First-principles data

Crystal; Symmetry; Case; Functional; Remark; Result
NaInSnS₄; I4̄, no. 82; In antisite on the Na site, at the allowed chemical potentials that minimize its formation energy; r2SCAN+rVV10 with HSE06 band edges; further charges may be stable; "defect formation energy at the valence band maximum (q = +2) -2.23 eV; defect formation energy at the valence band maximum (q = +1) -0.65 eV; defect formation energy at the valence band maximum (q = 0) 1.13 eV"
CsSnSe₃; P1̄, no. 2; interstitial H atom, at the allowed chemical potentials that minimize its formation energy; r2SCAN+rVV10 with HSE06 band edges; -; "defect formation energy at the valence band maximum (q = +1) 0.18 eV; defect formation energy at the valence band maximum (q = 0) 1.98 eV; defect formation energy at the valence band maximum (q = -1) 3.89 eV"
SrCa₂P₂; P3̄m1, no. 164; Sr interstitial, at the allowed chemical potentials that minimize its formation energy; r2SCAN+rVV10 with HSE06 band edges; further charges may be stable; "defect formation energy at the valence band maximum (q = +2) -2.06 eV; defect formation energy at the valence band maximum (q = +1) 0.01 eV; defect formation energy at the valence band maximum (q = 0) 2.27 eV"
NaCl-type KH; -; Ba dopant on a K site, in equilibrium with the host's decomposition products; r2SCAN with HSE06 band edges; further charges may be stable; "defect formation energy at the valence band maximum (q = +1) -2.46 eV; defect formation energy at the valence band maximum (q = -1) 5.78 eV"
GaAl7O12; R-3; N on O's site, site 18f at 0.0 0.16 0.25, in the growth that favours it most; r2SCAN with HSE06 band edges; -; "defect formation energy at the valence band maximum (q = +3) -0.20 eV; defect formation energy at the valence band maximum (q = +1) 1.83 eV; defect formation energy at the valence band maximum (q = 0) 3.10 eV; defect formation energy at the valence band maximum (q = -1) 6.10 eV"
Ba₆Te₃SeS₂; C2/m, no. 12; N dopant on a S site, at the allowed chemical potentials that minimize its formation energy; r2SCAN+rVV10 with HSE06 band edges; -; "defect formation energy at the valence band maximum (q = +2) 0.87 eV; defect formation energy at the valence band maximum (q = 0) 1.80 eV; defect formation energy at the valence band maximum (q = -1) 3.09 eV"
CrO₃; Ama2, no. 40; Cr vacancy, in equilibrium with the host's decomposition products; r2SCAN+rVV10 with HSE06 band edges; -; "defect formation energy at the valence band maximum (q = +1) 1.08 eV; defect formation energy at the valence band maximum (q = 0) 2.25 eV; defect formation energy at the valence band maximum (q = -1) 4.50 eV; defect formation energy at the valence band maximum (q = -2) 7.27 eV"
SrHg2O2Cl2; P21/c; F on O's site, site 4e at 0.33 0.08 1.0, in equilibrium with the phases into which the crystal would decompose; r2SCAN with HSE06 band edges; -; defect formation energy at the valence band maximum (q = -1) 3.65 eV
Ca2V2O7; C2/m; interstitial Ca, in the growth that favours it most; r2SCAN with HSE06 band edges; -; "defect formation energy at the valence band maximum (q = +2) -4.55 eV; defect formation energy at the valence band maximum (q = +1) -1.01 eV"
Mg₆GeO₈; Fm3̄m, no. 225; Al dopant on a Mg site, at the allowed chemical potentials that minimize its formation energy; r2SCAN with HSE06 band edges; further charges may be stable; "defect formation energy at the valence band maximum (q = +1) -2.74 eV; defect formation energy at the valence band maximum (q = -1) 9.36 eV"
ZnBe3Se4; P-43m; Fe on Zn's site, in the growth that favours it most; r2SCAN with HSE06 band edges; further charges may be stable; "defect formation energy at the valence band maximum (q = +1) -0.38 eV; defect formation energy at the valence band maximum (q = 0) 0.45 eV; defect formation energy at the valence band maximum (q = -1) 3.04 eV; defect formation energy at the valence band maximum (q = -2) 7.40 eV"
Sr₂LaGaO₅; Fmmm, no. 69; N dopant on an O site, Wyckoff position 16m at (0, 0.15, 0.15), chemical-potential limit giving the lowest defect formation energy; r2SCAN with HSE06 band edges; -; "defect formation energy at the valence band maximum (q = +3) -1.43 eV; defect formation energy at the valence band maximum (q = 0) 2.39 eV; defect formation energy at the valence band maximum (q = -1) 3.80 eV"
SnTe; Pnma, no. 62; Li dopant on a Sn site, at the allowed chemical potentials that minimize its formation energy; r2SCAN+rVV10 with HSE06 band edges; -; "defect formation energy at the valence band maximum (q = 0) 0.60 eV; defect formation energy at the valence band maximum (q = -1) 0.60 eV"
MgHf₂O₅; Cmcm, no. 63; Li dopant on a Mg site, at the allowed chemical potentials that minimize its formation energy; r2SCAN with HSE06 band edges; -; "defect formation energy at the valence band maximum (q = +2) 0.08 eV; defect formation energy at the valence band maximum (q = 0) 1.58 eV; defect formation energy at the valence band maximum (q = -1) 3.06 eV"
stannite Cu₂ZnSiTe₄; I4̄2m, no. 121; Al dopant on a Zn site, at the allowed chemical potentials that minimize its formation energy; r2SCAN+rVV10 with HSE06 band edges; further charges may be stable; "defect formation energy at the valence band maximum (q = +1) 0.17 eV; defect formation energy at the valence band maximum (q = 0) 1.19 eV"
Cd₄OS₃; Pmn2₁, no. 31; In dopant on a Cd site, 2a position (0, 0.82, 0.45), optimal growth conditions for forming this defect; r2SCAN with HSE06 band edges; -; "defect formation energy at the valence band maximum (q = +1) -0.96 eV; defect formation energy at the valence band maximum (q = 0) 0.79 eV"